Crystal, Symmetry, Theory, Result
Pb2ZrTiO6, Amm2, GGA-PBEsol, cell volume 269.5 Å³; number of atoms in the cell 20
Tl2CuAuI6, I4/mmm, GGA-PBEsol, volume of the unit cell 699.4 Å³; number of atoms in the cell 20
monoclinic Rb2KTlCl4 (rubidium potassium thallium chloride), P2/m, r²SCAN, unit cell volume 273.4 Å³; number of atoms in the cell 8
monoclinic HfTaSe4 (hafnium tantalum selenide), C2/m, vdW-DF3-opt2, unit cell volume (12 atoms) 275.2 Å³; volume per atom 22.93 Å³
rhombohedral intermetallic Fe2CoPt3Ni2, R3m, GGA-PBEsol, "cell volume (hexagonal axes, 24 atoms) 305.7 Å³; volume per atom 12.74 Å³"
monoclinic Ca3(AsO4)2, P2_1/c, r²SCAN, conventional cell volume 732.2 Å³; number of atoms in the cell 52
rock-salt PbTe, -, r²SCAN, conventional cell volume 277.5 Å³; number of atoms in the cell 8
Hf4N, Cmce, r²SCAN, volume of the conventional unit cell (20 atoms) 370.4 Å³
rhombohedral Y8SiSe3S3, R-3m, r²SCAN, "conventional cell volume (hexagonal axes, Z = 3) 1084 Å³"
rock-salt TaC, -, r²SCAN, volume of the unit cell 88.80 Å³; number of atoms in the cell 8; volume per atom 11.10 Å³
orthorhombic WTe3O12, Pmm2, rev-vdW-DF2, volume of the unit cell (16 atoms) 191.2 Å³
tetragonal Cs2SeCl4Br2, I4/mmm, PET-OMat-S+D3(BJ) (machine-learned potential), unit cell volume 581.8 Å³; number of atoms in the cell 18
cubic intermetallic RuCuAl6, Fm-3m, LDA, volume of the conventional unit cell (32 atoms) 444.3 Å³
rhombohedral intermetallic Mn2Pd3CuIn2, R3m, r²SCAN, unit cell volume (hexagonal axes) 381.8 Å³; number of formula units Z 3
tetragonal Cs2CdGeTe4, I-42m, MACE-MPA-0 (machine-learned potential), cell volume V (Z = 2) 666.4 Å³; volume per atom 41.65 Å³
orthorhombic SiGeO4, Pnc2, rigid-ion Morse (force field), unit-cell volume 109.1 Å³; number of formula units Z 2